We ran r2SCAN+rVV10 on Fm-3m K2Pt(111) on R-3c Al2O3(01-12) and found that its W_sep is 0.714 J m⁻², its minimum distance across the interface d_min is 2.55 angstrom and its interfacial dipole is -2.70 eV.
When a film of rock-salt NbN(100) on hexagonal CdSe(101̄0) is calculated with r2SCAN+rVV10 (remark: this method failed a lab check: work of separation), the W_sep is 0.711 J m⁻².
We ran r2SCAN+rVV10 on a film of Sr₃SiO(001) on BAs(110) and found that its W_sep is 1.04 J m⁻² and its minimum distance across the interface d_min is 3.02 angstrom.
When a film of PbSe(110) on CuInTe₂(110) is calculated with r2SCAN+rVV10, the W_sep is 0.783 J m⁻², the minimum distance across the interface d_min is 2.46 angstrom and the interfacial dipole is -0.480 eV.
We ran r2SCAN+rVV10 on a film of LaZn(110) on Li₃As(0001) (remark: this method failed a lab check: work of separation) and found that its W_sep is 0.90 J m⁻².
We ran r2SCAN+rVV10 on a film of SrPd₅(0001) on DyH₂(111) and found that its W_sep is 3.02 J m⁻², its minimum distance across the interface d_min is 1.76 angstrom and its work function of SrPd₅ minus that of DyH₂ is 2.10 eV.
When a film of PdGe(011) on LiZn(100) is calculated with r2SCAN+rVV10, the W_sep is 1.97 J m⁻², the minimum distance across the interface d_min is 2.45 angstrom and the work function of PdGe minus that of LiZn is 1.30 eV.
When a film of Cr₂AlC(0001) on HfRu(100) is calculated with r2SCAN+rVV10, the W_sep is 4.71 J m⁻², the minimum distance across the interface d_min is 2.36 angstrom and the work function of Cr₂AlC minus that of HfRu is 0.55 eV.
We ran r2SCAN+rVV10 on a film of CrN(100) on BaSe(100) and found that its W_sep is 0.68 J m⁻², its minimum distance across the interface d_min is 2.76 angstrom and its interfacial dipole is 0.76 eV.
We ran r2SCAN+rVV10 on I41/amd YPO4(100) on I-42d CdSnAs2(101) and found that its W_sep is 0.478 J m⁻², its minimum distance across the interface d_min is 2.35 angstrom and its interfacial dipole is -0.208 eV.
We ran r2SCAN+rVV10 on a film of monoclinic HfZrO₄(001) [ferroelectric hafnia (100)] on Ag₂BaSnS₄(001) and found that its W_sep is 0.55 J m⁻², its minimum distance across the interface d_min is 2.40 angstrom and its interfacial dipole is 0.66 eV.
When a film of AlGaAs₂(100) [zincblende (110)] on Ga₂AsP(100) [zincblende (110)] is calculated with r2SCAN+rVV10, the W_sep is 2.07 J m⁻², the minimum distance across the interface d_min is 2.37 angstrom and the interfacial dipole is -0.106 eV.